formula, symmetry, method, result
gamma-MoC, P-6m2, DFT (PBE), cell volume 20.75 Å³; number of atoms in the cell 2; volume per atom 10.38 Å³
K₂ClBr, "R3̄m, no. 166", DFT (r2SCAN), cell volume (hexagonal axes) 402.0 Å³; number of formula units Z 3; volume per atom 33.50 Å³
HfZrSe₄, "P2₁/m, no. 11", DFT (PBE), cell volume 282.4 Å³; number of atoms in the cell 12
BaPbGa₄O₈, "Pm, no. 6", SevenNet-l3i5 (machine-learned potential), cell volume 227.9 Å³; number of formula units Z 1; volume per atom 16.28 Å³
CaBi₂S₄, "R3̄m, no. 166", hybrid DFT (HSE06), cell volume (hexagonal axes) 579.2 Å³; number of atoms in the cell 21
Sr₅Ti₂N₆, "P1̄, no. 2", DFT (r2SCAN), cell volume (Z = 2) 456.0 Å³
K₂MoCl₆ (potassium hexachloromolybdate(IV)), "C2/m, no. 12", r2SCAN+U+rVV10, cell volume (18 atoms) 467.8 Å³; volume per atom 25.99 Å³
MgPd2Cd3, P6/mmm, DFT (r2SCAN), cell volume 120.5 Å³; number of formula units Z 1
TaGe₂ (tantalum digermanide), "P6₂22, no. 180", PET-MAD-S 1.6 (machine-learned potential), cell volume 143.3 Å³; number of formula units Z 3
SmNi₄As₁₂, "Im3̄, no. 204", DFT (PBE), cell volume 614.7 Å³; number of formula units Z 2; volume per atom 18.08 Å³
Sn₂GeSi₃N₈, "Pm, no. 6", DFT (PBEsol), cell volume (14 atoms) 176.6 Å³; volume per atom 12.61 Å³
Ti₃N₂, "Cmcm, no. 63", DFT (r2SCAN), cell volume (Z = 4) 224.8 Å³; volume per atom 11.24 Å³
PoAlGaS₄, "I4̄, no. 82", optB88-vdW, cell volume 335.3 Å³; number of atoms in the cell 14
MnFe, "P4/mmm, no. 123", MEAM (force field), cell volume (2 atoms) 24.17 Å³
V₄In₂CN, "P3̄m1, no. 164", DFT (PBEsol), cell volume 103.0 Å³; number of atoms in the cell 8
SrCuSe₂, "Cmcm, no. 63", DFT (PBEsol), cell volume (16 atoms) 406.9 Å³
CsKNa₂Hg₄P₄, "I4mm, no. 107", DFT (PBEsol), cell volume 626.0 Å³; number of atoms in the cell 24
Rb₂ZrCl₄F₂, "C2/m, no. 12", r2SCAN+rVV10, cell volume 443.2 Å³; number of formula units Z 2
Pt₂Cu₂AsPS₄, "Cm, no. 8", DFT (PBEsol), cell volume 333.7 Å³; number of atoms in the cell 20
tetragonal zircon bismuth orthovanadate, "I4₁/amd, no. 141", r2SCAN+rVV10, cell volume (24 atoms) 340.1 Å³
TaMoCo₄Zn₂, "P4/mmm, no. 123", DFT (r2SCAN), cell volume 101.2 Å³; number of atoms in the cell 8
SrScO, "P2/m, no. 10", DFT (PBEsol), cell volume 1218 Å³; number of atoms in the cell 48
dhcp cobalt metal, -, DFT (PBE), cell volume (4 atoms) 43.80 Å³; volume per atom 10.95 Å³
Ba₂Ga₂SnGeSb₆, "Pm, no. 6", DFT (r2SCAN), cell volume 395.0 Å³; number of formula units Z 1; volume per atom 32.92 Å³
NbRuSi, "F4̄3m, no. 216", rev-vdW-DF2, cell volume 206.8 Å³; number of atoms in the cell 12; volume per atom 17.24 Å³
zincblende magnesium telluride, -, DFT (PBEsol), cell volume 267.1 Å³; number of formula units Z 4; volume per atom 33.39 Å³
La₂Rh₃Sn₅, "Ibam, no. 72", DFT (PBE), cell volume 925.6 Å³; number of atoms in the cell 40
As₃GaN₄, "P3m1, no. 156", optB88-vdW, cell volume 130.4 Å³; number of atoms in the cell 8
W₄CuAl₃, "P3m1, no. 156", r2SCAN+SOC, cell volume 121.8 Å³; number of formula units Z 1
SnSi₃, "P3m1, no. 156", GFN1-xTB (tight binding), cell volume (4 atoms) 96.48 Å³
La7Cu16AuO32, P1, r2SCAN+U, cell volume (Z = 1) 668.1 Å³
Sc3C2F, P-3m1, DFT (PBEsol), cell volume (Z = 1) 77.36 Å³; volume per atom 12.89 Å³